DFT results

Compound  Symmetry  Theory  Remark  B/G  Longitudinal acoustic velocity [km/s]  Shear-wave speed cs [km/s]  Average sound velocity [km/s]  Debye temperature (ΘD) [K]  Minimum lattice contribution to the thermal conductivity [W/m·K]
Rh7Ba3B2  #166  r²SCAN  metallic, and in good metals electrons carry most of the heat  2.69  4.30  2.15  2.41  276  0.71
Sr2LiSiO4F  #11  r²SCAN  -  1.67  6.09  3.51  3.90  499  1.3
CaSrAs2O7  #2  r²SCAN  -  1.87  5.19  2.90  3.23  398  1.1
Nb2Se9  #2  r2SCAN+rVV10  -  1.81  2.68  1.51  1.68  169  0.36
InNb5  #65  r²SCAN  metallic, and in good metals electrons carry most of the heat  2.82  5.25  2.58  2.89  326  0.83
AgCsBr2  #63  r2SCAN+rVV10  -  2.72  2.57  1.28  1.44  133  0.28
K2NiF6  Fm-3m  r2SCAN+U  -  1.94  3.65  2.02  2.25  275  0.72
SnSbSe3  #11  r2SCAN+rVV10  metallic, and in good metals electrons carry most of the heat  3.15  2.99  1.41  1.59  158  0.36
VMnFe4Si2  R-3m  r²SCAN  metallic, and in good metals electrons carry most of the heat  1.74  7.62  4.34  4.83  650  1.9
LaCF  #12  r²SCAN  metallic, and in good metals electrons carry most of the heat  2.15  5.07  2.72  3.03  354  0.90
Sn2Sc5Si2  #64  r²SCAN  metallic, and in good metals electrons carry most of the heat  1.94  5.46  3.02  3.36  360  0.83
CuAg2SbTe4  #121  r2SCAN+rVV10  -  4.07  3.26  1.40  1.58  151  0.34
Os2NdB2  #70  r²SCAN  metallic, and in good metals electrons carry most of the heat  3.13  4.94  2.34  2.63  317  0.88
NiFeP  #189  r²SCAN  metallic, and in good metals electrons carry most of the heat  2.18  6.18  3.30  3.69  490  1.4
Cu4Ti3Si4  #71  r²SCAN  metallic, and in good metals electrons carry most of the heat  1.80  6.88  3.89  4.32  540  1.4
Ga2TiHf2  #127  r²SCAN  metallic, and in good metals electrons carry most of the heat  1.48  4.97  2.96  3.28  370  0.87
dimolybdenum nitride  #25  r²SCAN  metallic, and in good metals electrons carry most of the heat  4.43  6.62  2.76  3.12  406  1.3
Y6Pd5Cu  Cmmm  r²SCAN  metallic, and in good metals electrons carry most of the heat  2.78  4.32  2.13  2.39  257  0.62
WOF3  #19  r2SCAN+U  -  1.39  3.34  2.03  2.24  283  0.74
NbTaY2Ge2  #115  r²SCAN  metallic, and in good metals electrons carry most of the heat  1.83  4.93  2.77  3.08  332  0.76
Sr2NiCuAl4  Amm2  r²SCAN  metallic, and in good metals electrons carry most of the heat  1.40  5.27  3.18  3.52  378  0.84
Tb3MnB7  Cmcm  r²SCAN  metallic, and in good metals electrons carry most of the heat  1.13  6.71  4.28  4.70  619  1.7
Sc4ZrRh  C2/m  r²SCAN  metallic, and in good metals electrons carry most of the heat  1.85  5.21  2.92  3.25  347  0.79
Hf2NiAsP  P63/mmc  r²SCAN  metallic, and in good metals electrons carry most of the heat  1.96  5.13  2.83  3.15  371  0.94
PtIrRh6  #123  r²SCAN  metallic, and in good metals electrons carry most of the heat  1.80  5.85  3.30  3.68  454  1.2
Cd4Te3S  Pmn21  r2SCAN+rVV10  -  3.39  3.40  1.57  1.76  166  0.36
sodium tetrahydroborate  #62  r²SCAN  -  1.68  5.77  3.32  3.69  530  1.6
SmPdGa  Pnma  r²SCAN  metallic, and in good metals electrons carry most of the heat  4.27  3.78  1.60  1.81  197  0.52
Au2CaBaGe2  #164  r²SCAN  metallic, and in good metals electrons carry most of the heat  1.88  3.60  2.01  2.23  230  0.51
La4GeAsTe2  P2/m  r2SCAN+rVV10  metallic, and in good metals electrons carry most of the heat  1.73  4.21  2.41  2.67  251  0.50
C28H34N4O2  #2  r2SCAN+rVV10  -  2.71  4.16  2.07  2.32  342  1.1
MgPd2Zn2Ga2  R-3m  r²SCAN  metallic, and in good metals electrons carry most of the heat  2.70  4.48  2.23  2.50  298  0.79